formula  symmetry  method  result
Ca₂P₂Se₆  P2₁/c  r²SCAN+rVV10  conventional cell volume (20 atoms) 494.4 Å³
Hf₃CeN₅  Cmcm  PBE  conventional cell volume (Z = 4) 462.6 Å³; volume per atom 12.85 Å³